Simulation summary

RbNa2Mn3P4O14Cl [C2/c] by r²SCAN+U → E_f -2.46 eV atom⁻¹
strontium scandium hafnium oxide SrSc2HfO6 [P-6m2] by r2SCAN → E_f -3.18 eV atom⁻¹
CaBaP2As2 [P-1] by r2SCAN → E_f -0.82 eV atom⁻¹
YbAlPO [Pmc21] by r2SCAN → E_f -2.03 eV atom⁻¹
Ra2CmRuO6 [Fm-3m] by r2SCAN → E_f -2.58 eV atom⁻¹
intermetallic Ca2Ag5Ga3 [Cmc21] by r2SCAN → E_f -0.24 eV atom⁻¹
TiNiCu [I4mm] by r2SCAN → E_f -0.31 eV atom⁻¹
nickel zirconium germanide Ni2ZrGe [Cmcm] by r2SCAN → E_f -0.59 eV atom⁻¹
intermetallic CaRhBi [Pnma] by r2SCAN → E_f -0.65 eV atom⁻¹
intermetallic Pt4CuInBi3 [P-6m2] by r2SCAN → E_f -0.26 eV atom⁻¹
tantalum zirconium carbide Ta3ZrC4 [Pmmm] by r²SCAN+SOC → E_f -0.83 eV atom⁻¹
MnGeO4 [Cmmm] by HSE06 → E_f -1.66 eV atom⁻¹